Calculated properties

We ran a fit to the RPA's screening (on r²SCAN's bands) on AlGaSb$_{2}$ (P$\bar{4}$m2) and found that its inverse range of the dielectric screening is 1.13 Å⁻¹.

When Ga$_{6}$Ca$_{5}$O$_{14}$ (Cmc2$_{1}$) is calculated with a fit to the RPA's screening (on r²SCAN's bands), the inverse range of the dielectric screening is 1.37 Å⁻¹.